* interface between crystalline Mo3Ir and a-Al2O3, with 7 interfacial O atoms per nm²: r2SCAN with HSE06 band edges (remark: a learned potential made the glass; doubtful) hole barrier height 3.293 eV
* C8H10O4 [#2]: r2SCAN+rVV10 formation energy relative to the convex hull 245 meV per atom, cohesion energy 4.75 eV atom⁻¹, density 1.46 g/cm^3
* La3NiPt2In3 [#189]: DFT (r2SCAN) superconducting energy gap 0.78 meV, superconducting gap spread 16 %, London penetration depth λ_L 82 nm, coherence length 43 nm, γ (with electron-phonon mass enhancement) 43 mJ/(K² mol of formula units), N_↑(E_F) + N_↓(E_F) 1.09 per eV per atom
* LuCu2O4 [I41/a], (101) surface, ending in O over O and 3 Cu: DFT (r2SCAN) work function φ 6.53 eV
* BiSnBS4 [#4], beryllium incorporated on the boron sublattice, growth conditions giving the lowest defect formation energy: r2SCAN+rVV10 with HSE06 band edges (remark: further charges may be stable) defect formation energy with E_F halfway between the VBM and CBM 1.01 eV
* Mn2Fe7 [#162]: PET-OMat-S (machine-learned potential) (remark: not the ground state) heat of formation 0.08 eV atom⁻¹
* ZnMnS2 [#156]: DFT (r2SCAN) 3d orbital population per Zn atom (occupied states) 10, centre of gravity of the occupied Zn 3d states with respect to the top of the valence band -6.46 eV, 3d orbital population per Mn atom (occupied states) 5.3, centre of gravity of the occupied Mn 3d states with respect to the top of the valence band -2.34 eV, 3p orbital population per S atom (occupied states) 5.2, centre of gravity of the occupied S 3p states with respect to the top of the valence band -2.92 eV
* Ca3MgO4 [#65], missing calcium atom, site 2a: 0 0 0: r2SCAN with HSE06 band edges (remark: further charges may be stable) emission bandwidth at 300 K for electron capture by a center of charge -1 0.69 eV